First-principles data

compound & space group & system & method & remark & result \\
\hline
TmPt$_2$Si$_2$ & I4/mmm, No. 139 & (001) surface plane, top layer half a plane of Tm, then Si & r2SCAN & - & E$_{vac}$ − E$_F$ 3.19 eV \\
Rb4AgCl6 & P4/mnc & - & r2SCAN+rVV10 & - & NN Ag–Cl separation 2.41 Å; NN Rb–Cl separation 3.23 Å \\
Li$_5$TaO$_5$ & C2/m, No. 12 & - & r2SCAN & - & G 75.2 GPa; Young's modulus 184 GPa; Poisson coefficient 0.22; ρ$_{calc}$ 4.61 g cm⁻³; bulk modulus (K) 107 GPa; universal anisotropy factor A$_U$ 0.55 \\
Nb$_4$AlGeC$_2$ & P$\bar{6}$m2, No. 187 & - & HSE06 & - & elastic tensor component C$_{33}$ 308.2 GPa; elastic tensor component C$_{44}$ 169.5 GPa; Poisson's ratio ν$_H$ in the Hill approximation 0.252; longitudinal sound velocity v$_l$ (polycrystalline) 7.065 km s⁻¹; transverse sound velocity v$_t$ of the polycrystalline aggregate 4.069 km s⁻¹; θ$_D$ from the mean sound velocity 554.9 K \\
C$_{18}$H$_{14}$FNO$_4$ & P2$_1$, No. 4 & - & r2SCAN+rVV10 & - & E$_{hull}$ 258 meV/atom; cohesive energy 5.21 eV atom⁻¹; ρ$_{calc}$ 1.57 g cm⁻³ \\
Ag5Si2S7 & Cc & - & r2SCAN & - & Ag 4d partial density of states at the Fermi level per eV per Ag atom 0.58; Si 3p partial density of states at the Fermi level per eV per Si atom 0.054; S 3p partial density of states at the Fermi level per eV per S atom 0.95 \\
Rb$_2$KRhF$_6$ & I4/m, No. 87 & - & r2SCAN & - & hole effective mass in the ab plane 28 m₀; hole eff. mass (c direction) 36 m₀ \\
AgMnCr4S8 & F-43m & - & r2SCAN & - & DOS(E$_F$) 0.34 per eV per atom \\
CaAgTe$_2$ & C2/m, No. 12 & - & r2SCAN & - & ρ$_{calc}$ 5.28 g cm⁻³; formation energy ΔE$_{cp}$ relative to the most competing phases 91 meV/atom; cohesive energy 3.28 eV atom⁻¹ \\
3R-LaCuO$_2$ & - & biaxially strained by +3% in the (11$\bar{2}$0) plane & PBEsol+D3(BJ) & - & theoretical lowest direct bandgap 2.534 eV \\
Ti$_6$Ga$_2$As & P$\bar{6}$2m, No. 189 & - & r2SCAN & - & DOS(E$_F$) 0.76 per eV per atom \\
CaBi$_2$S$_2$F$_4$ & I4/mmm, No. 139 & - & r2SCAN & - & E$_{hull}$ 22 meV/atom; cohesive energy 4.11 eV atom⁻¹; ρ$_{calc}$ 6.71 g cm⁻³; SOC-corrected formation energy -2.229 eV atom⁻¹ \\
CaZr2Ir2 & I4/mmm & - & PET-OMat-S (machine-learned potential) & without LO-TO splitting & maximum zone-center phonon frequency (no LO-TO splitting) 230 cm-1 \\
La$_3$BiO$_4$Se$_3$ & Amm2, No. 38 & - & r2SCAN & signs depend on the cell's orientation & electronic contribution to the Pockels coefficient r$_{42}$ -1.25 pm/V; electronic contribution to the Pockels coefficient r$_{13}$ -1.54 pm/V; electronic contribution to the Pockels coefficient r$_{51}$ -3.09 pm/V; electronic contribution to the Pockels coefficient r$_{23}$ -1.14 pm/V; electronic contribution to the Pockels coefficient r$_{33}$ -1.01 pm/V \\
Ag$_4$S$_3$O$_3$ & P1, No. 1 & biaxially strained by -2% in the (100) plane & r2SCAN & - & largest Ag–ligand distance in the first coordination shell 2.342 Å; ε$_{zz}$ (z normal to the (100) plane) 3.929 % \\
La2TaIr4Si3 & P-4m2 & - & r2SCAN & - & Ta NQCC (absolute value) 952 MHz; highest ν$_{NQR}$(Ta) 204 MHz \\
ErTi2Ga4 & I4/mmm & Ti 2p core level, reference: titanium, in space group 194 & r2SCAN & - & binding energy relative to the Fermi level 453.63 eV; chemical shift of the core level -0.17 eV; core-level shift excluding final-state screening -0.08 eV; final-state part of the XPS binding energy shift -0.09 eV \\
Fm-3m Pt(100) on I-42d AgAlSe2(110) & - & - & r2SCAN+rVV10 & this method failed a lab check: work of separation & work of separation per unit area 2.30 J/m^2 \\
P42/mnm CoF2(101) on Pnma Cs2S(101) & - & - & r2SCAN+rVV10 & - & work of separation per unit area 0.239 J/m^2; minimum interfacial distance 3.01 Å; dipole-induced potential shift at the interface 2.00 eV \\
SnTeSe$_3$ & P6$_3$mc, No. 186 & - & r2SCAN+rVV10 & - & Sn 5s partial density of states at the Fermi level per eV per Sn atom 0.013; Sn 5p partial density of states at the Fermi level per eV per Sn atom 0.008; Te 5s partial density of states at the Fermi level per eV per Te atom 0.001; Te 5p partial density of states at the Fermi level per eV per Te atom 0.024; Se 4p partial density of states at the Fermi level per eV per Se atom 0.022 \\
Li$_3$Rh$_2$Ga$_3$ & R3m, No. 160 & - & r2SCAN & - & interband ε$_2$ at 0.5 eV 138; interband ε$_2$ at 0.75 eV 62; interband ε$_2$ at 1 eV 35; interband ε$_2$ at 1.25 eV 20; interband ε$_2$ at 1.5 eV 12; interband ε$_2$ at 2 eV 9.6 \\
Ba6RhPdIn & P312 & - & r2SCAN & - & Ba 5d partial density of states at the Fermi level per eV per Ba atom 0.43; Rh 4d partial density of states at the Fermi level per eV per Rh atom 0.054; Pd 4d partial density of states at the Fermi level per eV per Pd atom 0.022; In 5s partial density of states at the Fermi level per eV per In atom 0.039; In 5p partial density of states at the Fermi level per eV per In atom 0.60 \\
Ca2In5Sn5 & P-1 & - & r2SCAN & - & bare plasma frequency ω$_{pl}$ 4.82 eV; √⟨v_F²⟩ 7.53 ×10⁵ m/s; electrical resistivity times electron MFP 17.3 ×10⁻¹⁶ Ω m²; minimum unscreened plasma frequency 4.06 eV; maximum plasma energy ħω_p 5.20 eV; resistivity × MFP along the best axis 15.1 ×10⁻¹⁶ Ω m² \\
RuPtP & F$\bar{4}$3m, No. 216 & biaxially strained by -0.5% in the (110) plane & PBEsol+DMFT & - & maximum long-time d-shell magnetic moment in the paramagnetic phase 0.037 μ_B; largest instantaneous d-shell moment m$_{inst}$ 1.456 μ_B; quasiparticle mass enhancement 1.106 \\
rubidium zinc phosphate & P2$_1$, No. 4 & - & r2SCAN & - & elastic stiffness constant C$_{44}$ 27.1 GPa; elastic stiffness constant C$_{55}$ 23.1 GPa; elastic stiffness constant C$_{66}$ 17.7 GPa; elastic stiffness constant C$_{15}$ 2.8 GPa; elastic stiffness constant C$_{25}$ -6.1 GPa; elastic stiffness constant C$_{35}$ 2.2 GPa \\
Sc$_5$Te$_4$ & I4/m, No. 87 & - & r2SCAN+rVV10 & - & NN Sc–Te separation 2.91 Å \\
CsCuScF$_6$ & Imma, No. 74 & - & r2SCAN & - & m$_e$* along a 8.6 m₀; electron effective mass along [001] 30 m₀ \\
SrPd$_5$In$_7$ & Imm2, No. 44 & - & r2SCAN & - & CIE 1976 lightness 81; a* 1; CIELAB b* 6; C* 6 \\
ZrMoO$_5$ & C2/c, No. 15 & - & r2SCAN & - & strongest IR peak position 410 cm-1; IR intensity of the most intense mode 2639 km/mol; total IR intensity 9904 km/mol; highest polar longitudinal optical phonon frequency 974 cm-1 \\
Sr(OH)I & C2/m & - & r2SCAN shifted to the HSE06 gap & - & static index of refraction (electronic only) 1.80; ε$_{inf}$ 3.25; refractive index at a wavelength of 589 nm 1.84; birefringence Δn at long wavelengths 0.022; double refraction for 589 nm light 0.024; Abbe's number 29 \\
ordered KI$_{0.25}$Cl$_{0.75}$ & Cmmm, No. 65 & - & r2SCAN+rVV10 & - & E$_{hull}$ 26 meV/atom; cohesive energy 3.25 eV atom⁻¹; ρ$_{calc}$ 2.42 g cm⁻³; SOC-corrected formation energy -2.110 eV atom⁻¹ \\
Y$_{12}$Fe$_2$Ni$_2$CuPb & Immm, No. 71 & - & r2SCAN & - & formation energy per atom -0.21 eV atom⁻¹ \\